Computed values

compound	space group	system	theory	result
defect chalcopyrite HgGa2Te4	I-4	-	r2SCAN, of the electrons alone, at long wavelengths	linear birefringence 0.034; refractive index 3.167
monoclinic Hg$_{3}$Br$_{2}$	C2/m	-	r2SCAN+D4	formation enthalpy -0.39 eV per atom
cubic Rb$_{2}$SeCl$_{6}$	Fm-3m	start: r²SCAN	G0W0 from r2SCAN	lowest direct E$_{g}$^QP (G0W0 from r2SCAN) 4.46 eV; energy difference between the lowest direct and fundamental quasiparticle gaps (G₀W₀, r²SCAN starting point) 0.28 eV
trigonal ordered Hg$_{0.5}$Zn$_{0.5}$S	P3m1	-	Stillinger-Weber (force field)	lowest Γ-point phonon frequency excluding acoustic modes (imaginary reported as negative) 74.46 cm-1
tetragonal CaYSe$_{2}$	P4/mmm	-	r2SCAN, for the best-conducting or the mean polarisation	lowest plasmon energy (best-conducting or mean polarization) 2.03 eV
orthorhombic NaSrPo$_{3}$	Cmcm	-	r2SCAN+rVV10	formation enthalpy -0.92 eV per atom
tetragonal Ti$_{4}$RuSi$_{3}$	I4/mcm	-	GGA-PBE	maximum local moment m$_{max}$ 0.48 μ_B; net magnetization 0.00 T; absolute spin polarisation at the Fermi level 0.0 %; energetic preference for ferromagnetism over the lowest-lying alternative ordering -3 meV per magnetic atom
monoclinic Li$_{4}$Mo$_{3}$O$_{11}$	C2	-	HSE06	calculated smallest direct gap 4.97 eV